Computed values

| crystal | symmetry | method | remark | magnetic moment [μB per formula unit] |
|---|---|---|---|---|
| PtNi₂Al | I4̄m2 | LDA | - | 0.00 |
| Cr₄Ru₈BeSn₃ | Pm3̄m | PBEsol | not the ground state | 6.39 |
| Sr3Al2O6 | R-3c | r2SCAN | - | 0.00 |
| Zn4Ta2O9 | P-3c1 | HSE06 | - | 0.00 |
| La3Ni2Ge2 | Immm | PBEsol | - | 0.00 |
| Tl₂CrS₃ | C2/c | r2SCAN+rVV10 | - | 0.00 |
| Ba₃Ti₃O₆(BO₃)₂ | P6̄2m | r2SCAN | - | 0.00 |
| copper iron selenide | P4̄2m | PBE+U | - | 0.05 |
| Cr₃Ir₂₀C₆ | Fm3̄m | PBE | another spin order may be lower | 5.63 |
| NbNi₄Ru | F4̄3m | r2SCAN | - | 2.17 |
| ilmenite-type NiMnO₃ | - | r2SCAN | - | 1.0 |
| LuSc₃Ti₂Co₆ | Cm | r2SCAN | doubtful; another spin order may be lower | 2.80 |